[BLYP] W2B in I4/mcm: density of states within about 0.4 eV of the Fermi level = 0.552 states/eV per atom
[MS2] Ti3Mo2Rh in P4/mmm: density of states within about 0.4 eV of the Fermi level = 1.019 states/eV per atom
[r2SCAN+rVV10] WPtRhCo in Pma2, 2 + 2 superlattice: density of states within about 0.4 eV of the Fermi level = 0.636 states/eV per atom, spin polarisation near the Fermi level = -1.48 %, largest spin moment on one atom = 1.546 μB
[DFT (r2SCAN)] Ni9GaGe2 in I4/mmm, I4/mmm order with 56% unlike pairs: density of states within about 0.4 eV of the Fermi level = 0.625 states/eV per atom, spin polarisation near the Fermi level = -32.49 %, largest spin moment on one atom = 0.220 μB, energy relative to the P4/mmm order = -0.014 meV/atom
[DFT-PBEsol] La4PdPt3Si4 in C2, +2% biaxial strain in the (001) plane: density of states within about 0.4 eV of the Fermi level = 0.677 states/eV per atom, energy relative to the unstrained cell = 8.669 meV/atom, mean in-plane stress, positive in tension = 3.167 GPa
[BEEF-vdW] TiVMoTe6 in Cm: density of states within about 0.4 eV of the Fermi level = 0.607 states/eV per atom
[r2SCAN+SOC] TaNbCu2Al2 in Amm2, neutral vacancy on the Nb sublattice (V_Nb), 36-atom cell (remark: doubtful: the average over energy may be far from the value at the Fermi level itself, and can even change the other way): density of states within about 0.4 eV of the Fermi level = 0.544 states/eV per atom
[hybrid DFT (HSE06)] RuPt in Pmma, on the lattice of FePt: density of states within about 0.4 eV of the Fermi level = 1.118 states/eV per atom
[DFT (LDA)] Sr2Ag2Pd2ZnGe3 in P2, 2 + 2 superlattice: density of states within about 0.4 eV of the Fermi level = 0.454 states/eV per atom
[DFT-PBEsol] CrInTe4 in P2/m, -3% uniaxial strain along [010]: density of states within about 0.4 eV of the Fermi level = 0.507 states/eV per atom, largest spin moment on one atom = 2.530 μB, uniaxial stress, positive in tension = -1.272 GPa
[DFT (r2SCAN)] RbCoF3 in P4/mmm, Cu substituting for Co (Cu_Co), 1 in 6 (remark: doubtful: the cells may be in different spin or electronic states, so their differences needn't come from the stated change): density of states within about 0.4 eV of the Fermi level = 0.413 states/eV per atom
[DFT-PBEsol] SrPd2InSi in P4/nmm, neutral interstitial Pd (Pd_i), 30-atom cell: density of states within about 0.4 eV of the Fermi level = 0.500 states/eV per atom